DFT results

Within DFT (r2SCAN), ScPd5 [Cmmm] is found to have an energy above hull of 0.0 meV/atom, a cohesive energy of 4.70 eV/atom, a states at Fermi level of 0.65 per eV per atom, an unenhanced Sommerfeld coefficient of 9.24 mJ/(mol K²) and a density of 10.35 g/cm³. Within DFT (r2SCAN), Sr2Pd6BiSb [C2/m] is found to have an energy above hull of 72 meV/atom, a cohesive energy of 3.88 eV/atom, a states at Fermi level of 0.41 per eV per atom, an unenhanced Sommerfeld coefficient of 9.6 mJ/(mol K²), a density of 8.22 g/cm³ and a formation energy with spin-orbit coupling of -0.564 eV/atom. Mn2Co [Pnma] was studied in DFT (r2SCAN), where its energy above hull equals 152 meV/atom, its cohesive energy equals 3.80 eV/atom, its states at Fermi level equals 0.70 per eV per atom, its unenhanced Sommerfeld coefficient equals 4.95 mJ/(mol K²) and its density equals 7.36 g/cm³. The (001) facet of monoclinic Pt$_5$PdCu$_6$ [P2/m] (6.5 Å thick) was studied in PBEsol+DMFT, where its electronic heat capacity coefficient γ equals 22.73 mJ/(mol K²). Within r2SCAN+rVV10, orthorhombic ordered Hg$_{0.5}$Zn$_{0.5}$Se [Pna2$_1$] is found to have a vibrational entropy (50 K) of 18.6 J/(mol K), a vibrational entropy (100 K) of 38.8 J/(mol K), a vibrational entropy (200 K) of 67.6 J/(mol K), a vibrational entropy (298 K) of 86.4 J/(mol K), a vibrational entropy (600 K) of 120.6 J/(mol K) and a vibrational entropy (1000 K) of 145.8 J/(mol K). Within DFT (r2SCAN), CaMg7Ag5 [Imm2] is found to have an energy above hull of 30 meV/atom, a cohesive energy of 2.36 eV/atom, a states at Fermi level of 0.37 per eV per atom, an unenhanced Sommerfeld coefficient of 11.2 mJ/(mol K²) and a density of 4.66 g/cm³. Within r2SCAN+U, quasi-harmonic to first order, at constant pressure, with the electrons' part, if any, La2NiO4 [P42/ncm] is found to have a heat capacity at constant pressure at 300 K by r2SCAN+U of 149.8 J/(mol K). Within PBEsol+DMFT, the (100) facet of orthorhombic ZrCoGe [Pnma] (13.0 Å thick) is found to have an electronic heat capacity coefficient γ of 6.393 mJ/(mol K²). rhombohedral K$_4$LiPa$_3$Te$_8$ [R-3m] was studied in r2SCAN+rVV10, where its energy above hull equals 24 meV/atom, its cohesive energy equals 4.07 eV/atom, its states at Fermi level equals 0.45 per eV per atom, its unenhanced Sommerfeld coefficient equals 17.0 mJ/(mol K²), its density equals 5.51 g/cm³ and its formation energy with spin-orbit coupling equals -1.191 eV/atom. monoclinic NiPt$_3$Zn [C2/m] was studied in DFT (r2SCAN), where its energy above hull equals 74 meV/atom, its cohesive energy equals 4.89 eV/atom, its states at Fermi level equals 0.69 per eV per atom, its unenhanced Sommerfeld coefficient equals 8.15 mJ/(mol K²), its density equals 16.72 g/cm³ and its formation energy with spin-orbit coupling equals -0.238 eV/atom. Within DFT (r2SCAN), L12 Mn3Ge [Pm-3m] is found to have a specific heat at 300 K of 0.413 J/(g K) and an electrons part of heat capacity of 1.6 J/(mol K). the Cu$_5$Zn$_8$ crystal was studied in DFT (r2SCAN), where its volume change on forming from the elements equals -3.48 %, its heat of formation equals -156.0 kJ/mol, its energy above competing phases equals -51.7 kJ/mol, its Young's modulus equals 192.000 GPa, its bulk modulus equals 125.7 GPa and its shear modulus equals 77.1 GPa. Within DFT (r2SCAN), trigonal BaSc$_2$S$_3$ [P-3m1] is found to have an energy above hull of 89 meV/atom, a cohesive energy of 5.29 eV/atom, a states at Fermi level of 0.45 per eV per atom, an unenhanced Sommerfeld coefficient of 6.30 mJ/(mol K²) and a density of 4.17 g/cm³. Within r2SCAN+U, tetragonal Mg$_2$MoO$_4$ [P4$_1$22] is found to have an isochoric heat capacity (50 K) of 9.8 J/(mol K), an isochoric heat capacity (100 K) of 38.5 J/(mol K), an isochoric heat capacity (200 K) of 96.6 J/(mol K), an isochoric heat capacity (298 K) of 128.8 J/(mol K), an isochoric heat capacity (600 K) of 161.0 J/(mol K) and an isochoric heat capacity (1000 K) of 169.4 J/(mol K). Within PBEsol+DMFT, rhombohedral RhPdO$_2$ [R-3m] is found to have an electronic heat capacity coefficient γ of 1.836 mJ/(mol K²). tetragonal HfZrGe [I4/mmm] was studied in DFT (r2SCAN), where its energy above hull equals 84 meV/atom, its cohesive energy equals 5.99 eV/atom, its states at Fermi level equals 0.61 per eV per atom, its unenhanced Sommerfeld coefficient equals 4.32 mJ/(mol K²), its density equals 9.61 g/cm³ and its formation energy with spin-orbit coupling equals -0.680 eV/atom. Within DFT (r2SCAN), orthorhombic SrZn$_2$Al [Pnma] is found to have an energy above hull of 41 meV/atom, a cohesive energy of 2.34 eV/atom, a states at Fermi level of 0.38 per eV per atom, an unenhanced Sommerfeld coefficient of 3.56 mJ/(mol K²) and a density of 4.57 g/cm³. Within DFT (r2SCAN), tetragonal Sc$_2$RuAu [P4/mmm] is found to have an energy above hull of 71 meV/atom, a cohesive energy of 5.17 eV/atom, a states at Fermi level of 0.52 per eV per atom, an unenhanced Sommerfeld coefficient of 4.84 mJ/(mol K²), a density of 9.11 g/cm³ and a formation energy with spin-orbit coupling of -0.747 eV/atom. Within DFT (r2SCAN), Pd2CuP [Pnma] is found to have an energy above hull of 28 meV/atom, a cohesive energy of 4.22 eV/atom, a states at Fermi level of 0.36 per eV per atom, an unenhanced Sommerfeld coefficient of 3.40 mJ/(mol K²) and a density of 9.11 g/cm³. Zr4CuGa3 [Pmm2] was studied in DFT (r2SCAN), where its energy above hull equals 48 meV/atom, its cohesive energy equals 4.94 eV/atom, its states at Fermi level equals 0.88 per eV per atom, its unenhanced Sommerfeld coefficient equals 16.56 mJ/(mol K²) and its density equals 7.00 g/cm³. orthorhombic Zr$_3$CoRh$_2$ [Cmmm] was studied in DFT (r2SCAN), where its energy above hull equals 42 meV/atom, its cohesive energy equals 6.09 eV/atom, its states at Fermi level equals 0.64 per eV per atom, its unenhanced Sommerfeld coefficient equals 9.00 mJ/(mol K²) and its density equals 8.60 g/cm³. cubic Cu$_6$CrO$_8$ [Fm-3m] (element: Cr) was studied in harmonic phonons (r2SCAN+U, with PBEsol+U's Born charges), where its ratio of the lowest phonon gap's upper edge to its lower (1 if there is no gap) by r2SCAN+U equals 1.01, its zero-point energy by r2SCAN+U equals 67.9 meV per atom, its vibrational entropy at 298 K by r2SCAN+U equals 278 J/(mol K), its harmonic heat capacity at 298 K by r2SCAN+U equals 284 J/(mol K), its mean frequency of Cr's vibrations by r2SCAN+U equals 257 cm⁻¹ and its mean force constant of Cr by r2SCAN+U equals 225 N/m. Within r2SCAN+rVV10, amorphous Hf76Al18La6 oxynitride with 24% N (remark: a learned potential made the glass) is found to have a vibrational entropy at 300 K of 2.38 k_B per atom and a zero-point energy of 70.2 meV/atom. Within r2SCAN+rVV10, monoclinic NiMnFeTe$_3$ [P2$_1$/m] is found to have an energy above hull of 39 meV/atom, a cohesive energy of 3.74 eV/atom, a states at Fermi level of 0.45 per eV per atom, an unenhanced Sommerfeld coefficient of 6.30 mJ/(mol K²), a density of 6.57 g/cm³ and a formation energy with spin-orbit coupling of -0.269 eV/atom.